First-principles data

Tl2GeAs2S6 (space group P-3) | r2SCAN+rVV10 shifted to the HSE06 gap | refractive index at 589 nm (across c) 3.53 | refractive index at 589 nm (along c) 3.04
GaLaBaO4 (space group P212121, orthorhombic) | r2SCAN shifted to the HSE06 gap | refractive index at 589 nm (along a) 1.97 | refractive index at 589 nm (along b) 2.00 | refractive index at 589 nm (along c) 1.99
Ca5P3F (space group P63/mcm, hexagonal) | r2SCAN shifted to the HSE06 gap | refractive index at 589 nm (across c) 3.21 | refractive index at 589 nm (along c) 3.13
CaSrAs2 (space group P-62m, hexagonal) | r2SCAN+rVV10 shifted to the HSE06 gap | refractive index at 589 nm (across c) 2.81 | refractive index at 589 nm (along c) 4.16
BaLi2GeTeS3 (space group Cm, monoclinic) | r2SCAN+rVV10 shifted to the HSE06 gap | refractive index at 589 nm (along b) 2.35 | refractive index at 589 nm (at 18° from a) 2.38 | refractive index at 589 nm (at 57° from c) 2.48
Sr2NiRhO6 (space group P21/c) | r2SCAN+U shifted to the HSE06 gap | refractive index at 589 nm (at 49° from a) 2.84 | refractive index at 589 nm (along b) 3.38 | refractive index at 589 nm (at 14° from c) 3.49
TcCs5O4Cl2 (space group Amm2, orthorhombic) | r2SCAN+rVV10 shifted to the HSE06 gap | refractive index at 589 nm (along a) 1.78 | refractive index at 589 nm (along b) 1.76 | refractive index at 589 nm (along c) 1.80
C8H11N3O6S (space group P-1, triclinic) | r2SCAN+rVV10 shifted to the HSE06 gap | refractive index at 589 nm (at 28° from a) 1.56 | refractive index at 589 nm (nearly perpendicular to the ab plane) 1.81 | refractive index at 589 nm (along b) 1.84
Cs3Pr2PmSe6 (space group C2/m) | r2SCAN+rVV10 shifted to the HSE06 gap | refractive index at 589 nm (perpendicular to the ab plane) 2.36 | refractive index at 589 nm (along b) 2.49 | refractive index at 589 nm (along a) 2.49
HgCs2Se2 (space group Pbam, orthorhombic) | r2SCAN+rVV10 shifted to the HSE06 gap | refractive index at 589 nm (along a) 2.51 | refractive index at 589 nm (along b) 2.08 | refractive index at 589 nm (along c) 1.94
MgHg2S3 (space group Cmc21) | r2SCAN+rVV10 shifted to the HSE06 gap | refractive index at 589 nm (along a) 2.69 | refractive index at 589 nm (along b) 2.71 | refractive index at 589 nm (along c) 2.76
DyTbI6 (space group C2, monoclinic) | r2SCAN+rVV10 shifted to the HSE06 gap | refractive index at 589 nm (perpendicular to the ab plane) 2.15 | refractive index at 589 nm (along a) 2.20 | refractive index at 589 nm (along b) 2.20
strontium selenate (space group I41/a, tetragonal) | r2SCAN shifted to the HSE06 gap | refractive index at 589 nm (across c) 1.76 | refractive index at 589 nm (along c) 1.74
SrMnInBr5 (space group C2/c) | r2SCAN+U+rVV10 shifted to the HSE06 gap | refractive index at 589 nm (at 4° from c) 1.87 | refractive index at 589 nm (nearly perpendicular to the bc plane) 1.93 | refractive index at 589 nm (along b) 1.94
La2LiFrO4 (space group Cmcm, orthorhombic) | r2SCAN shifted to the HSE06 gap | refractive index at 589 nm (along a) 1.99 | refractive index at 589 nm (along b) 1.97 | refractive index at 589 nm (along c) 1.99
IrBr2Cl6 (space group C2/c, monoclinic) | r2SCAN+rVV10 shifted to the HSE06 gap | refractive index at 589 nm (at 4° from a) 1.87 | refractive index at 589 nm (along b) 2.46 | refractive index at 589 nm (nearly perpendicular to the ab plane) 2.64
CoCuF5 (space group C2/c, monoclinic) | r2SCAN+U shifted to the HSE06 gap | refractive index at 589 nm (at 48° from c) 1.56 | refractive index at 589 nm (at 25° from a) 1.67 | refractive index at 589 nm (along b) 1.85
MoBaCl6 (space group R-3, rhombohedral) | r2SCAN+U+rVV10 shifted to the HSE06 gap | refractive index at 589 nm (across c) 2.08 | refractive index at 589 nm (along c) 2.25
Gd5O10Te2Cl3 (space group C2/m, monoclinic) | r2SCAN shifted to the HSE06 gap | refractive index at 589 nm (at 20° from c) 1.96 | refractive index at 589 nm (along b) 2.01 | refractive index at 589 nm (at 20° from a) 2.06
HfCu2Sr2Se5 (space group C2/m, monoclinic) | r2SCAN shifted to the HSE06 gap | refractive index at 589 nm (at 14° from a) 2.82 | refractive index at 589 nm (along b) 3.06 | refractive index at 589 nm (at 12° from c) 3.35
C9H9N3O5 (space group P21) | r2SCAN+rVV10 shifted to the HSE06 gap | refractive index at 589 nm (at 22° from c) 1.64 | refractive index at 589 nm (along b) 2.00 | refractive index at 589 nm (at 32° from a) 2.02
ZnSr2O3 (space group Pnma, orthorhombic) | r2SCAN shifted to the HSE06 gap | refractive index at 589 nm (along a) 1.92 | refractive index at 589 nm (along b) 1.94 | refractive index at 589 nm (along c) 1.91
NaOH·4H2O (space group P212121, orthorhombic) | r2SCAN+rVV10 shifted to the HSE06 gap | refractive index at 589 nm (along a) 1.46 | refractive index at 589 nm (along b) 1.42 | refractive index at 589 nm (along c) 1.46
K2Rh2GeO6 (space group C2/m) | r2SCAN shifted to the HSE06 gap | refractive index at 589 nm (perpendicular to the ab plane) 1.93 | refractive index at 589 nm (along b) 2.21 | refractive index at 589 nm (along a) 2.21